NiMoO5H (#2) was studied in r2SCAN+U, where its heat of formation equals -1.38 eV atom⁻¹.

Within r2SCAN+rVV10, yttrium(III) hydroxide (#161) is found to have a heat of formation of -2.06 eV atom⁻¹. When Y(OH)3 (P63/m) is measured, the formation enthalpy is -339.5 kcal/mol, or -2.103 eV/atom (298 K).

Within r2SCAN, chromium monosilicide (#198) (no spin) is found to have a heat of formation of -0.12 eV atom⁻¹. Measurements on CrSi (P213) find a formation enthalpy of -15 kcal/mol, or -0.325 eV/atom (298 K).

AgAuSe2O8 (#1) was studied in r2SCAN+rVV10, where its heat of formation equals -0.49 eV atom⁻¹.

NbW (Cmmm) was studied in r2SCAN, where its heat of formation equals -0.05 eV atom⁻¹.

Within r2SCAN, TbSiBO5 (#14) is found to have a heat of formation of -3.25 eV atom⁻¹.

Yb2CdPb (P4/mmm) was studied in BEEF-vdW, where its heat of formation equals -0.40 eV atom⁻¹.

Within r2SCAN, eta-Sn4Au (#68) is found to have a heat of formation of 0.03 eV atom⁻¹. Experimentally, Sn4Au (η, Aea2) has a formation enthalpy of -38.7 kJ/mol (273 K).